Calculated properties

## HfTiSnO6 (space group P312)
revTPSS results
unit cell volume: 104.7 Å³
number of atoms in the cell: 9

## lead(II) telluride (space group #194)
r²SCAN results
unit cell volume (Z = 2): 141.9 Å³

## molybdenum(II) iodide (space group #64)
BEEF-vdW results
unit cell volume (72 atoms): 2809 Å³
volume per atom: 39.02 Å³

## Li4Ba2TlBi3 (space group #115)
r2SCAN+rVV10 results
unit cell volume (10 atoms): 278.8 Å³

## ScSi (space group Pnma)
PBEsol results
unit cell volume (Z = 4): 140.9 Å³

## Sn3Si4C5Ge2 (space group #8)
PBE results
unit cell volume: 437.5 Å³
number of atoms in the cell: 28

## Mg2CdZnTe4 (space group R3m)
SevenNet-l3i5 (machine-learned potential) results
unit cell volume (hexagonal axes): 810.4 Å³
number of formula units Z: 3

## MnPbTeO6 (space group #149)
MACE-MPA-0 (machine-learned potential) results
remark: not the ground state
unit cell volume (9 atoms): 126.9 Å³

## Sc2LiAgSe4 (space group Ima2)
HSE06 results
unit cell volume (Z = 4): 686.4 Å³

## KTlAlF5 (space group #187)
r²SCAN results
unit cell volume: 273.1 Å³
number of atoms in the cell: 16
volume per atom: 17.07 Å³

## ordered Ga0.875Al0.125Sb (space group #156)
PET-OMAD-S (machine-learned potential) results
unit cell volume (16 atoms): 457.2 Å³
volume per atom: 28.58 Å³

## Na2Cu2WO6 (space group #12)
PET-OMat-S (machine-learned potential) results
unit cell volume (22 atoms): 283.5 Å³

## V5Ag (space group #65)
MS-PBEl results
unit cell volume (Z = 2): 167.3 Å³

## Pt2CuAl4 (space group R-3m)
PBEsol results
unit cell volume (hexagonal axes, Z = 3): 316.2 Å³

## CuAu-type NiPt
PBEsol results
unit cell volume: 25.67 Å³
number of formula units Z: 1

## Zr6InSi (space group #187)
PBEsol results
unit cell volume: 162.9 Å³
number of atoms in the cell: 8

## Si2STe2Se (space group #8)
r2SCAN+D3(BJ) results
unit cell volume: 374.8 Å³
number of formula units Z: 2

## TaTiV2O8 (space group #8)
PBEsol results
unit cell volume: 287.4 Å³
number of formula units Z: 2

## AuGa (space group #62)
PET-OMat-S (machine-learned potential) results
remark: doubtful: it relaxed to a cell whose proportions differ from the given one's by over 8%
unit cell volume: 147.6 Å³
number of atoms in the cell: 8

## body-centered tetragonal indium metal
optB86b-vdW results
unit cell volume (2 atoms): 53.04 Å³

## Co2Al (space group #164)
PET-OMat-S (machine-learned potential) results
unit cell volume (6 atoms): 68.75 Å³

## CsNa3SiO4 (space group #15)
r²SCAN results
unit cell volume (36 atoms): 522.7 Å³

## TiTaMo2 (space group #63)
SevenNet-0 (machine-learned potential) results
unit cell volume: 263.3 Å³
number of atoms in the cell: 16
volume per atom: 16.46 Å³

## Na5MnO4 (space group #31)
r2SCAN+U results
unit cell volume: 267.4 Å³
number of formula units Z: 2
volume per atom: 13.37 Å³

## IrPt4 (space group #87)
PBEsol results
unit cell volume (10 atoms): 148.3 Å³

## beta-cesium lead tribromide
r²SCAN results
unit cell volume (10 atoms): 407.5 Å³
volume per atom: 40.75 Å³

## ScIn2N3 (space group #156)
LDA results
unit cell volume (Z = 1): 88.54 Å³

## Cs2MnSiS4 (space group #70)
r2SCAN+rVV10 results
unit cell volume (64 atoms): 1923 Å³

## Na2SnS3 (space group #12)
r²SCAN results
unit cell volume (24 atoms): 509.3 Å³
volume per atom: 21.22 Å³

## BaSrZrTaO6 (space group #119)
PBEsol results
unit cell volume: 275.7 Å³
number of formula units Z: 2

## YAgS2 (space group #10)
LDA results
unit cell volume (Z = 2): 172.2 Å³
volume per atom: 21.52 Å³

## MnScTiO5 (space group Pnma)
r2SCAN+U results
unit cell volume: 388.2 Å³
number of atoms in the cell: 32
volume per atom: 12.13 Å³